TiNiCu2 [#129]
functional: MS1
unit-cell volume: 98.67 Å³
number of atoms in the cell: 8

Pd2VAl [#123]
functional: r²SCAN
volume of the conventional unit cell: 57.76 Å³
number of formula units Z: 1

Pb2MgS2Se [#156]
functional: PET-MAD-S 1.6 (machine-learned potential)
cell volume V (6 atoms): 147.4 Å³

Mg3CdO4 [#221]
functional: r²SCAN
conventional cell volume: 84.75 Å³
number of formula units Z: 1
volume per atom: 10.59 Å³

ZnGa2HfS6 [C2/m]
functional: r2SCAN+rVV10
volume of the conventional unit cell: 861.2 Å³
number of atoms in the cell: 40
volume per atom: 21.53 Å³

Ba2IrZnSe6 [#225]
functional: WC
conventional cell volume (Z = 4): 999.5 Å³

VHfCN [R3m]
functional: GGA-PBEsol
unit cell volume (hexagonal axes): 122.4 Å³
number of formula units Z: 3

sulvanite (Cu3VS4)
functional: MACE-MPA-0+D3(BJ) (machine-learned potential)
unit cell volume: 150.8 Å³
number of atoms in the cell: 8

LiSb3O4Cl2 [Amm2]
functional: GGA-PBEsol
unit cell volume: 323.0 Å³
number of atoms in the cell: 20

Pb5Ge3O8 [#107]
functional: GGA-PBEsol
unit cell volume (32 atoms): 548.3 Å³

Y2Cu [#62]
functional: r²SCAN
unit cell volume: 297.5 Å³
number of formula units Z: 4

PbSiCSn [#160]
functional: r2SCAN+rVV10
volume of the conventional unit cell (hexagonal axes): 498.2 Å³
number of atoms in the cell: 24
volume per atom: 20.76 Å³

AgCr4MnSe8 [#216]
functional: GGA-PBEsol
unit cell volume (Z = 4): 1156 Å³
volume per atom: 20.64 Å³

Cd3(OH)6·2H2O [#2]
functional: r2SCAN+D4
unit cell volume (Z = 1): 196.6 Å³

Hf5TiN5 [#12]
functional: r²SCAN
cell volume (Z = 2): 269.6 Å³

ZrCo3BeB [#191]
functional: r²SCAN
unit-cell volume (Z = 2): 129.2 Å³